Simulation summary

compound & symmetry & theory & conventional cell volume [Å³] & number of formula units Z & volume per atom [Å³] \\
\hline
HfZrSe4 & P21/m & PET-OMat-S+D3(BJ) (machine-learned potential) & 291.7 & 2 & 24.31 \\